Calculated properties

| Crystal | Symmetry | System | Theory | Average volume per atom [Å^3/atom] |
|---|---|---|---|---|
| Fe6IrAl | R-3m | - | PET-OMat-S (machine-learned potential) | 12.3 |
| TiPdSn | P63/mmc | - | optB88-vdW | 17.7 |
| BiSnAu₂ | P6̄m2, No. 187 | - | r2SCAN meta-GGA | 24.5 |
| Ga₅InBAs₇ | R3m, No. 160 | +3% axial strain in the [0001] direction | DFT (PBEsol) | 22.5 |
| Au₄MgSc₅ | P4/mmm, No. 123 | - | r2SCAN meta-GGA | 20.1 |
| Sn₂CuPdLa | P2₁/m, No. 11 | - | r2SCAN meta-GGA | 22.1 |
| GeVTe₆ | C2/m, No. 12 | - | r²SCAN+rVV10 | 29.4 |
| Pd₂IrGe₄ | P1̄, No. 2 | -2% axial strain in the [001] direction | r2SCAN meta-GGA | 16.7 |
| Ga₃Co₂Mg₂ | C2/m, No. 12 | (001) in-plane biaxial strain of -2% | DFT (PBEsol) | 14.9 |
| CdAg₃ | Pm3̄m, No. 221 | - | PET-OMAD-S (machine-learned potential) | 17.3 |
| InEr₃O | Pm3̄m, No. 221 | - | mBEEF | 21.9 |
| Bi₂Ag₂LaSr | P3̄m1, No. 164 | - | optPBE-vdW | 30.0 |